When NiRh7S12 [P1] is calculated with DFT-r2SCAN (remark: the magnetic order is undecided), the largest site-resolved magnetic moment is 0.82 μ_B, the magnetization is 0.04 T, the Fermi-level spin polarization magnitude is 93 % and the E(lowest non-FM order) − E(FM) is 3 meV per magnetic atom. We ran DFT-r2SCAN on a (010)-oriented Ba2BiZrO6 surface [P-1] (outermost layer a half layer of Bi, subsurface O) and found that its out-of-plane displacement of outer bismuth atoms (positive away from the slab centre) is -0.23 Å. We ran DFT-r2SCAN on RhPtGa [Pnma] and found that its magnetization is 0.087 T and its spin polarisation P(E_F) is -10 %. We ran DFT-r2SCAN on Co5Si [P4/mmm] and found that its volume-normalized absorption cross section of a small nanosphere in water (400–700 nm) is 15 μm²/μm³ and its volume-normalized absorption cross section of a small nanosphere in water (700–1350 nm) is 4.7 μm²/μm³.